Hf$_{3}$ZrN$_{4}$ (space group Pm$\bar{3}$m, cubic) | DFT (PBE) (remark: doubtful: it includes the strain energy of another functional's geometry) | energy of formation: -1.87 eV per atom
Ti2TcB4 (space group Imm2) | DFT (r2SCAN) | energy of formation: -0.92 eV per atom